DFT results

With r²SCAN+U, we obtain for Mg5V3O8 (space group R-3m, #166) a unit cell volume (hexagonal axes) of 460.8 Å³ and a number of formula units Z of 3.

Calculations on SnSiO4 (space group P2_1, #4) with MACE-MPA-0 (machine-learned potential) yield a unit cell volume of 225.0 Å³ and a number of formula units Z of 2.

Calculations on Sn6NO (space group R-3, #148) with r2SCAN meta-GGA yield a volume of the conventional unit cell (hexagonal axes, 24 atoms) of 518.5 Å³.

With r2SCAN meta-GGA, we obtain for Sc4TlPbB6 (space group P3m1) a unit cell volume of 164.6 Å³, a number of formula units Z of 1 and a volume per atom of 13.72 Å³.

With r2SCAN meta-GGA, we obtain for Ag5Zn2Fe3O10 (space group C2, #5) a cell volume (40 atoms) of 486.0 Å³.

Calculations on CsRbPtCl6 (space group F-43m, #216) with RPBE yield a unit-cell volume of 1155 Å³, a number of atoms in the cell of 36 and a volume per atom of 32.09 Å³.

Calculations on NaFe(TeO3)2 (space group Pbca, #61) with r²SCAN+U yield a unit cell volume (Z = 8) of 1111 Å³.

With r²SCAN+rVV10, we obtain for Tl3MgPu2S6 (space group C2/m, #12) a unit cell volume of 607.0 Å³ and a number of formula units Z of 2.

With PBE+D3(BJ), we obtain for Td-WTe2 a unit cell volume of 296.7 Å³ and a number of atoms in the cell of 12.

With SevenNet-l3i5 (machine-learned potential), we obtain for TiMo2C3 (space group P-6m2, #187) a volume of the conventional unit cell (Z = 2) of 125.2 Å³.

Calculations on IrCo12Ga3 (space group P4/mmm, #123) with SevenNet-0 (machine-learned potential) yield a conventional cell volume of 184.4 Å³ and a number of atoms in the cell of 16.

Calculations on α-USi2 with r²SCAN+SOC yield a volume of the unit cell of 211.4 Å³, a number of atoms in the cell of 12 and a volume per atom of 17.62 Å³.